## Be₇HgTe₈ (space group C2)
r²SCAN results
total magnetic moment: 0.00 μB per formula unit

## VMn₃Ag₃Te₈ (space group R-3m)
GGA-PBEsol results
remark: another spin order may be lower
total magnetic moment: 13.08 μB per formula unit